Computed values

With r²SCAN+SOC, we obtain for BaMgAsBr in P4/nmm a conventional cell volume of 236.1 Å³, a number of formula units Z of 2 and a volume per atom of 29.51 Å³. With DFT (r2SCAN), we obtain for YNiAl2 in Cmcm a conventional cell volume of 283.4 Å³, a number of atoms in the cell of 16 and a volume per atom of 17.71 Å³. Calculations on MgCd3SSe3 in P3m1 with DFT-PBEsol yield a conventional cell volume of 215.1 Å³, a number of formula units Z of 1 and a volume per atom of 26.88 Å³. Calculations on LaGeN2F in Cmcm with PET-OMat-S (machine-learned potential) yield a conventional cell volume (20 atoms) of 326.3 Å³.